DFT results

Ta6NbW2 [C2/m] by r²SCAN => N(EF) 0.97 per eV per atom
Sc₄AsTe₃ [Cmmm, No. 65] by r2SCAN+rVV10 => V/N 24 Å^3/atom